First-principles data

Within DFT (r2SCAN), NbZn<sub>15</sub> (P-6m2) is found to have an interband ε2 (3 eV) of 19 and an interband ε2 (5 eV) of 3.8.